Computed values

* ErPdSn [Pnma, No. 62]: r2SCAN meta-GGA conventional cell volume (Z = 4) 258.0 Å³
* Pu2Sc2CBi2 [I4/mmm]: r2SCAN meta-GGA unit cell volume 344.1 Å³, number of atoms in the cell 14
* La3LuZr4O14 [R-3m]: GGA-PBEsol unit cell volume (hexagonal axes) 904.8 Å³, number of atoms in the cell 66
* Mo6PbS8 [R-3, No. 148]: GFN1-xTB (tight binding) unit cell volume (hexagonal axes) 891.9 Å³, number of formula units Z 3
* double perovskite Ca2ScNbO6: r2SCAN meta-GGA cell volume (Z = 2) 243.6 Å³
* ordered Mo0.5W0.5Se2 [P-6m2, No. 187]: GFN1-xTB (tight binding) (remark: doubtful: it relaxed to a cell whose proportions differ from the given one's by over 8%) cell volume 116.1 Å³, number of atoms in the cell 6
* SrSc2PbO6 [P4/mmm, No. 123]: MACE-MPA-0 (machine-learned potential) cell volume 141.3 Å³, number of atoms in the cell 10
* MgRuZn [Imma, No. 74]: PET-OMat-S (machine-learned potential) volume of the conventional unit cell (12 atoms) 193.0 Å³
* InGaNSb [P3m1, No. 156]: MACE-MPA-0 (machine-learned potential) unit-cell volume (Z = 1) 89.79 Å³
* argutite (GeO2): rigid-ion Morse (force field) conventional cell volume 56.42 Å³, number of formula units Z 2
* LiScSn2O6 [R3, No. 146]: DFT-LDA volume of the unit cell (hexagonal axes, Z = 3) 339.5 Å³, volume per atom 11.32 Å³
* C12H4N2Se2 [P-1, No. 2]: r2SCAN+D3(BJ) cell volume 510.6 Å³, number of formula units Z 2
* ZrNiSb [P63mc, No. 186]: PET-OMat-S (machine-learned potential) conventional cell volume 110.6 Å³, number of atoms in the cell 6
* LaHO2 [P21/m, No. 11]: HSE06 hybrid DFT volume of the conventional unit cell 107.0 Å³, number of atoms in the cell 8, volume per atom 13.38 Å³
* K3Y2ScS6 [C2/m]: r2SCAN+rVV10 cell volume (Z = 2) 589.7 Å³
* TiSe3 [P21/m, No. 11]: DFT-LDA cell volume 160.6 Å³, number of atoms in the cell 8, volume per atom 20.07 Å³
* rock-salt TiC [Fm-3m]: r2SCAN+rVV10 unit-cell volume 80.67 Å³, number of formula units Z 4, volume per atom 10.08 Å³
* La2PdN2 [I4/mmm, No. 139]: N12 unit-cell volume (10 atoms) 173.5 Å³
* CsInSe2 [C2/c]: GGA-PBEsol unit cell volume 584.9 Å³, number of formula units Z 4
* NaAgHgO2 [Cc]: r2SCAN+rVV10 volume of the conventional unit cell (20 atoms) 312.4 Å³
* GeSnC2 [P-6m2]: rev-vdW-DF2 cell volume (4 atoms) 69.97 Å³
* rock-salt MoC: DFT-LDA cell volume 80.42 Å³, number of atoms in the cell 8
* Na2Nb3O6 [P63/mcm, No. 193]: r2SCAN meta-GGA cell volume (Z = 2) 263.3 Å³
* InSbSeTe2 [Cm, No. 8]: PBE+D3(BJ) volume of the conventional unit cell (20 atoms) 582.7 Å³, volume per atom 29.14 Å³
* TaTi3Si4 [Cmc21, No. 36]: PET-OMAD-S (machine-learned potential) unit cell volume (Z = 4) 467.6 Å³
* ordered In0.5Ga0.25Al0.25P [Pmm2, No. 25]: SevenNet-0 (machine-learned potential) unit cell volume 187.8 Å³, number of atoms in the cell 8
* Ti13Se8S18 [P-3m1]: r2SCAN+rVV10 cell volume 785.1 Å³, number of atoms in the cell 39
* LiIrIn2 [Fm-3m, No. 225]: vdW-DF unit cell volume (16 atoms) 294.3 Å³
* HfIrPd2 [P4/mmm, No. 123]: r2SCAN meta-GGA volume of the conventional unit cell 62.44 Å³, number of atoms in the cell 4, volume per atom 15.61 Å³
* TaNbRu5Pt [Pmm2, No. 25]: MACE-MPA-0 (machine-learned potential) volume of the unit cell (8 atoms) 121.2 Å³, volume per atom 15.15 Å³
* YZnAl2 [Cmcm, No. 63]: r2SCAN meta-GGA unit cell volume 618.2 Å³, number of atoms in the cell 32
* In2TaSbO8 [Cm]: GGA-PBE cell volume V 323.2 Å³, number of atoms in the cell 24